Simulation summary

rock-salt UO by DFT-LDA => E_form -2.45 eV atom⁻¹
Ca3N2 in R-3c by r2SCAN meta-GGA => average high-frequency dielectric constant 6.006, static refractive index n(0) averaged over directions 2.451
chalcopyrite AgInS2, Ag(i) diffusion, ion charge: 1, path: the easiest by r2SCAN on a learned potential's paths => migration barrier Em 0.16 eV
NpSeO5, nanosheet by HISS => EA 4.06 eV
alpha-SrCN2 in Pnma, N vacancy, site 4c at 0.42 0.25 0.32, in the growth that favours it most by r2SCAN with HSE06 band edges => formation energy at the VBM for charge state +1 -2.14 eV, formation energy at the VBM for charge state 0 1.44 eV, formation energy at the VBM for charge state -1 5.89 eV, formation energy at the VBM for charge state -2 11.13 eV
P4/nmm SnO (001) grown on I4/mmm Ba2SnO4 (001) by r2SCAN+rVV10 with HSE06 band edges => VBO (SnO relative to Ba2SnO4) 0.89 eV, CBO (SnO relative to Ba2SnO4) -3.29 eV
Hf5TiN5 in C2/m, monoclinic by r2SCAN meta-GGA => calculated density 12.45 g/cc, E_hull (compound itself excluded from the hull) 71 meV atom⁻¹, cohesive energy per atom 7.22 eV atom⁻¹, density of states at the Fermi level 0.34 per eV per atom
Ac2H2SeS in P-3m1, trigonal by r2SCAN meta-GGA => energy above hull (E_hull) 1 meV atom⁻¹, cohesive energy per atom 4.67 eV atom⁻¹, calculated density 7.40 g/cc, SOC-corrected formation energy -1.798 eV atom⁻¹
Ba5CrN5 in C2/m, monoclinic by HSE06 hybrid DFT => calculated band-gap energy 0.46 eV
glassy Ge0.27Se0.73 by r2SCAN+rVV10 (remark: a learned potential made the glass) => harmonic specific heat at 500 K 0.316 J/(g K), harmonic specific heat at 600 K 0.318 J/(g K)
R-3m PtTe(0001) on R-3m Bi(0001) by r2SCAN+rVV10 => work of separation 0.436 J m-2, shortest interatomic distance across the interface 3.37 Å, contact potential across the interface 0.624 eV
CaBiO3 in R3, rhombohedral by r2SCAN meta-GGA => highest phonon frequency ω_max 604 cm^-1, highest zone-centre LO frequency 604 cm^-1, mean vibrational frequency 291 cm^-1, Debye temperature from the mean phonon frequency 559 K, width of the widest forbidden frequency range between phonon bands 26 cm^-1, phonon zero-point energy EZP 54.2 meV atom⁻¹